Simulation summary

With SevenNet-l3i5 (machine-learned potential), we obtain for NbVC2 (R-3m) a unit cell volume (hexagonal axes, Z = 3) of 123.1 Å³ and a volume per atom of 10.26 Å³.
Calculations on In2GaPBi2 (I-4m2) with MACE-MPA-0 (machine-learned potential) yield a volume of the unit cell of 392.1 Å³ and a number of formula units Z of 2.
Calculations on AgCuIn2S2Se2 (#81) with PBE yield a volume of the conventional unit cell of 403.3 Å³, a number of atoms in the cell of 16 and a volume per atom of 25.21 Å³.
With HSE06, we obtain for AlAsGa2Sb2 (#44) a cell volume (Z = 2) of 322.4 Å³.
With LDA, we obtain for Be3ZnO4 (Pm) a unit cell volume of 62.66 Å³ and a number of formula units Z of 1.
Calculations on yttrium zirconate (#2) with r2SCAN yield a cell volume V of 286.0 Å³ and a number of atoms in the cell of 22.
Calculations on K2BiOF5 (I4mm) with HSE06 yield a cell volume of 357.1 Å³ and a number of formula units Z of 2.
Calculations on LuCoTeSe (P3m1) with PET-OMat-S (machine-learned potential) (remark: doubtful: it relaxed to a cell whose proportions differ from the given one's by over 8%) yield a unit-cell volume (4 atoms) of 92.27 Å³ and a volume per atom of 23.07 Å³.
Calculations on Na5GaSn2 (P21/m) with r2SCAN yield a conventional cell volume (16 atoms) of 485.8 Å³.
With r2SCAN, we obtain for CdHgTe2 (#115) a volume of the conventional unit cell of 141.7 Å³ and a number of formula units Z of 1.
Calculations on Ca2F8Zr (#121) with r2SCAN yield a volume of the conventional unit cell of 303.4 Å³ and a number of atoms in the cell of 22.
With r2SCAN, we obtain for WFe15P64 (P1) a volume of the conventional unit cell of 1140 Å³ and a number of atoms in the cell of 80.
Calculations on Mo2C (Pbcn) with PBEsol yield a unit-cell volume of 146.6 Å³ and a number of formula units Z of 4.
Calculations on AlBaPd2 (#194) with mBEEF yield a unit cell volume (Z = 2) of 191.0 Å³.
Calculations on AcKMo2O8 (#164) with HSE06 yield a unit cell volume (12 atoms) of 250.1 Å³.
With PBEsol, we obtain for CuNiSe8Zn4 (#216) a cell volume V of 1112 Å³ and a number of formula units Z of 4.
Calculations on Ba2F2IrNb2Rh (#115) with r2SCAN yield a cell volume V of 200.6 Å³, a number of atoms in the cell of 8 and a volume per atom of 25.07 Å³.
Calculations on BiPt2Se3 (#164) with r2SCAN+rVV10 yield a unit-cell volume (Z = 2) of 264.2 Å³ and a volume per atom of 22.02 Å³.
Calculations on MoV2 (#69) with optB86b-vdW yield a cell volume (Z = 4) of 167.3 Å³.
With PBE, we obtain for CdCuO4Sn2 (#6) a conventional cell volume (Z = 1) of 149.8 Å³.
With PET-OMat-S (machine-learned potential), we obtain for Nd2V2O7 (Fd-3m) a unit-cell volume (Z = 8) of 1106 Å³.
With SevenNet-l3i5 (machine-learned potential), we obtain for RhCoPd2 (C2/m) a cell volume V of 114.4 Å³ and a number of formula units Z of 2.
With r2SCAN+rVV10, we obtain for GaLaPt (#62) a conventional cell volume of 255.5 Å³, a number of formula units Z of 4 and a volume per atom of 21.29 Å³.
Calculations on Cu5SbZr (#123) with PET-MAD-S 1.6 (machine-learned potential) (remark: doubtful: it relaxed to a cell whose proportions differ from the given one's by over 8%) yield a unit cell volume (7 atoms) of 112.7 Å³.
Calculations on Ca2NiO9V2 (#11) with r2SCAN+U yield a volume of the conventional unit cell of 346.4 Å³ and a number of atoms in the cell of 28.
Calculations on CoPt2Fe2 (I4mm) with PBEsol yield a volume of the unit cell (10 atoms) of 128.4 Å³.
Calculations on CuLiS8Zr4 (#216) with PBE yield a unit cell volume (56 atoms) of 1161 Å³.
Calculations on AlO3Si (#162) with r2SCAN yield a volume of the conventional unit cell (10 atoms) of 107.4 Å³.
Calculations on BaCaO2 (#123) with r2SCAN yield a unit cell volume of 72.16 Å³, a number of atoms in the cell of 4 and a volume per atom of 18.04 Å³.
With r2SCAN+rVV10, we obtain for ilmenite cadmium titanium oxide (#148) a cell volume V (hexagonal axes, Z = 6) of 351.3 Å³.
Calculations on GaInSe2 (#123) with r2SCAN yield a cell volume of 92.04 Å³ and a number of formula units Z of 1.
Calculations on Ca3N2Si2 (#11) with r2SCAN yield a unit-cell volume of 259.3 Å³ and a number of atoms in the cell of 14.